DFT results

With PET-OMat-S (machine-learned potential), we obtain for K2Li2HfSe4 [C2/m] a unit cell volume of 445.0 Å³, a number of formula units Z of 2 and a volume per atom of 24.72 Å³.
Calculations on Ga3AlPN3 [Pm] with SG4 yield a unit cell volume of 103.7 Å³ and a number of formula units Z of 1.
With r2SCAN meta-GGA, we obtain for PoTe4At5 [I4/mmm] a unit cell volume of 886.6 Å³ and a number of atoms in the cell of 20.
With r2SCAN meta-GGA, we obtain for HfTaNb4 [C2/m] a unit cell volume (Z = 2) of 223.7 Å³.
With HSE06 hybrid DFT, we obtain for Rh4Fe [R-3m] (remark: doubtful) a unit cell volume (hexagonal axes, Z = 3) of 203.8 Å³.
Calculations on K3SmSb2 [Ibam] with r2SCAN+rVV10 yield a unit cell volume of 1013 Å³ and a number of atoms in the cell of 24.
With r2SCAN meta-GGA, we obtain for antifluorite Na2Se a unit cell volume (12 atoms) of 310.3 Å³.
With HSE06 hybrid DFT, we obtain for InAl3Sb4 [Pmm2] a unit cell volume of 245.2 Å³ and a number of formula units Z of 1.
Calculations on CdHg6Te7 [R3m] with HISS yield a unit cell volume (hexagonal axes) of 1453 Å³ and a number of formula units Z of 3.
With MS1, we obtain for TiPtSi [F-43m] a unit cell volume (Z = 4) of 201.3 Å³.
With MACE-MPA-0 (machine-learned potential), we obtain for ZnCd2Hg3Te6 [P1] a unit cell volume of 427.0 Å³ and a number of atoms in the cell of 12.
With r2SCAN+rVV10, we obtain for alpha-TiNI a unit cell volume of 124.8 Å³ and a number of formula units Z of 2.